{"compound": "Cu2MnCl4", "space_group": "I-4", "method": "r2SCAN", "cell volume (14 atoms) [Å³]": 309.7}
{"compound": "LuTa3O9", "space_group": "Pnma", "method": "r2SCAN", "volume of the unit cell [Å³]": 595.8, "number of atoms in the cell": 52}
{"compound": "C1 N1 Ti1 Zr1", "space_group": "P4/mmm, no. 123", "method": "SevenNet-0 (machine-learned potential)", "unit cell volume (4 atoms) [Å³]": 46.02, "volume per atom [Å³]": 11.51}
{"compound": "Hf1 Se1", "space_group": "P6₃/mmc, no. 194", "method": "PBEsol", "unit cell volume (4 atoms) [Å³]": 74.84}
{"compound": "Be1 Li1 Si1", "space_group": "P6₃/mmc, no. 194", "method": "PBE", "unit cell volume (Z = 2) [Å³]": 75.48, "volume per atom [Å³]": 12.58}
{"compound": "alpha-germanium selenide", "method": "HSEsol", "cell volume V [Å³]": 179.8, "number of atoms in the cell": 8, "volume per atom [Å³]": 22.48}
{"compound": "tantalum", "space_group": "Fm3̄m, no. 225", "method": "vdW-DF", "unit cell volume [Å³]": 76.54, "number of atoms in the cell": 4}
{"compound": "Zr2IrZn", "space_group": "P21/m", "method": "PBEsol", "cell volume V [Å³]": 146.0, "number of formula units Z": 2}
{"compound": "theta-aluminum oxide", "method": "rigid-ion Morse (force field)", "volume of the unit cell (Z = 4) [Å³]": 178.7}
{"compound": "ordered W₀.₅Mo₀.₅O₃", "space_group": "Pm, no. 6", "method": "r2SCAN+rVV10", "unit cell volume (8 atoms) [Å³]": 98.24}
{"compound": "ordered Mo₁.₅W₀.₅IrNi", "space_group": "Fmm2, no. 42", "method": "PBEsol", "cell volume [Å³]": 440.4, "number of atoms in the cell": 32, "volume per atom [Å³]": 13.76}
{"compound": "Sc3Al2N5", "space_group": "Immm", "method": "PBE", "conventional cell volume (20 atoms) [Å³]": 206.6}
{"compound": "Cd1 Cl1 Ga1 S2", "space_group": "P2/m, no. 10", "method": "optB88-vdW", "unit cell volume (Z = 1) [Å³]": 118.0}
{"compound": "Li3 Nb1 S1 Te3", "space_group": "R3m, no. 160", "method": "PBE", "unit cell volume (hexagonal axes) [Å³]": 829.3, "number of formula units Z": 3, "volume per atom [Å³]": 34.55}
{"compound": "Rh5Pt3", "space_group": "P4/mmm", "method": "PET-OMAD-S (machine-learned potential)", "unit cell volume (Z = 1) [Å³]": 112.2}
{"compound": "PtNiGe", "space_group": "Pm", "method": "PBEsol", "cell volume V [Å³]": 122.2, "number of atoms in the cell": 9}
{"compound": "F4 K1 Np1", "space_group": "Cmmm, no. 65", "method": "r2SCAN+U", "unit cell volume [Å³]": 202.3, "number of formula units Z": 2}
{"compound": "O7 Si2 Sr1 Zr1", "space_group": "C2, no. 5", "method": "PET-OMAD-S (machine-learned potential)", "unit cell volume (Z = 2) [Å³]": 283.2, "volume per atom [Å³]": 12.87}
{"compound": "H1 In1 S1", "space_group": "Pm, no. 6", "method": "r2SCAN+D3(BJ)", "unit-cell volume [Å³]": 132.9, "number of formula units Z": 2}
{"compound": "rock-salt lead selenide", "space_group": "Fm3̄m, no. 225", "method": "PET-OMAD-S (machine-learned potential)", "unit cell volume (8 atoms) [Å³]": 227.5}
{"compound": "Ge1 Si2 Sn1", "space_group": "P3m1, no. 156", "method": "PBEsol", "cell volume V [Å³]": 95.61, "number of formula units Z": 1, "volume per atom [Å³]": 23.90}
{"compound": "PrMnO2S", "space_group": "P4/mmm", "method": "PET-OMat-S (machine-learned potential)", "volume of the unit cell (5 atoms) [Å³]": 75.72, "volume per atom [Å³]": 15.14}
{"compound": "LaYGaAl", "space_group": "F-43m", "method": "r2SCAN", "volume of the conventional unit cell [Å³]": 402.7, "number of atoms in the cell": 16, "volume per atom [Å³]": 25.17}
{"compound": "Zr3GeN", "space_group": "Cmcm", "method": "vdW-DF2", "unit cell volume [Å³]": 360.2, "number of formula units Z": 4}